Simulation summary

ScPd2Al (space group P4/mmm); r²SCAN; unscreened Drude plasma energy 6.04 eV; smallest principal Drude plasma energy ħω_p 5.91 eV; lowest bulk plasmon energy 13.32 eV; −ε1/ε2 at 633 nm 0.84; percentage of solar radiation absorbed by an opaque slab 38 %; T_vis of a 10 nm film 52 %
Cd3ZnTe4 (space group P-43m), In on Cd's site; HSE06; (+1/0) charge transition level above the VBM 1.70 eV; (+1/0) charge transition level below the CBM 0.01 eV
HoOF (space group R-3m); r²SCAN; 298 K rms displacement ⟨u_c²⟩^(1/2) of holmium atoms 0.062 Å; r.m.s. amplitude of thermal vibration of Ho transverse to the c-axis at T = 298 K 0.061 Å; 298 K rms displacement ⟨u_c²⟩^(1/2) of oxygen atoms 0.073 Å; r.m.s. amplitude of thermal vibration of O transverse to the c-axis at T = 298 K 0.071 Å; 298 K rms displacement ⟨u_c²⟩^(1/2) of fluorine atoms 0.083 Å; r.m.s. amplitude of thermal vibration of F transverse to the c-axis at T = 298 K 0.087 Å
Cu6NbO8 (space group I422, No. 97); r²SCAN; NN Cu–O separation 1.92 Å; NN Nb–O separation 2.14 Å
AgNiScF6 (space group P-31c, No. 163); r²SCAN+U; principal component of the electric field gradient at the scandium site 2.11 ×10²¹ V/m²; electric field gradient asymmetry η at the scandium nucleus 0.00; unsigned quadrupole coupling constant (QCC) of Sc 11.2 MHz; highest nuclear quadrupole resonance frequency of scandium 2.41 MHz; principal component of the electric field gradient at the fluorine site -5.03 ×10²¹ V/m²; electric field gradient asymmetry η at the fluorine nucleus 0.73
CsCdTlP2 (space group C2/m); r²SCAN; crystallographic density Dx 5.287 g/cc; nearest-neighbor distance averaged over all atoms 2.784 Å; lattice parameter along the a axis 14.57 Å; b-axis lattice constant 4.362 Å; lattice parameter c 10.37 Å; β (conventional cell) 102.9 °
Hg3AsSe4I (space group P63mc); HSE06; electronic part of the relative permittivity (εel) 7.71; real part of the refractive index 2.78; birefringence Δn 0.501; R (below Eg) 0.221; electronic contribution to the polarizability 42.8 Å³ per formula unit
Sr2Au15Sn2 (space group R-3m, No. 166); r²SCAN; DOS at EF 0.29 per eV per atom
K2IrBr6 (space group Fm-3m); r²SCAN+rVV10; real relative permittivity (n² − k²) at 633 nm 4.2; ε2 at 633 nm 0.22
Ti2WO6 (space group C2/m, No. 12); r²SCAN+U; elastic shear modulus 117 GPa; elastic modulus 301 GPa; Poisson coefficient 0.29; crystallographic density Dx 6.49 g/cc; bulk modulus 230 GPa; A^U 0.55
Pr3NS3(101) surface (space group Pnma, No. 62), terminated by half a layer of S, with half a layer of S and Pr beneath; r²SCAN; perpendicular relaxation of the outermost sulfur atoms away from the slab's central plane 0.04 Å
NaMnPaS4 (space group Imma, No. 74); r²SCAN; atomic volume 24.1 Å³/atom